DFT results

With r2SCAN meta-GGA, we obtain for PdPtGa2Al (space group P3m1) a total magnetic moment of 0.00 μB per formula unit. With r2SCAN+rVV10, we obtain for Sn<sub>2</sub>TlI<sub>5</sub> (space group No. 140) a net magnetic moment of 0.00 μB per formula unit. Calculations on Tl2PdS2 (space group Pbam) with r2SCAN meta-GGA yield a magnetic moment of 0.00 μB per formula unit. Calculations on GaLiGeO<sub>4</sub> (space group No. 91) with r2SCAN meta-GGA yield a magnetic moment of 0.00 μB/formula unit. With r2SCAN meta-GGA, we obtain for Co<sub>3</sub>Mn<sub>3</sub>B<sub>2</sub> (space group No. 4) a magnetic moment per formula unit of 13.56 μB. Calculations on Pd<sub>3</sub>La<sub>5</sub> (space group No. 140) with r2SCAN meta-GGA yield a total spin moment per formula unit of 1.45 μB. With r2SCAN meta-GGA, we obtain for SnAlTi<sub>6</sub> (space group No. 187) a magnetic moment per formula unit of 0.00 μB. With r2SCAN+rVV10, we obtain for Ir<sub>4</sub>Li<sub>5</sub>H (space group No. 194) a total magnetic moment of 0.00 μB per formula unit. With optB86b-vdW, we obtain for Mn<sub>3</sub>Co<sub>4</sub>Fe<sub>3</sub> (space group No. 156) (remark: another spin order may be lower) a total magnetic moment of 23.79 μB per formula unit. With r2SCAN meta-GGA, we obtain for SrLiH<sub>2</sub>F (space group No. 164) a magnetic moment of 0.00 μB per formula unit. Calculations on MgVO<sub>6</sub>P (space group No. 1) with r2SCAN meta-GGA yield a total magnetic moment of 0.00 μB per formula unit. Calculations on Sc<sub>4</sub>SbTe<sub>3</sub> (space group No. 194) with r2SCAN meta-GGA yield a total spin moment of 0.00 μB per formula unit.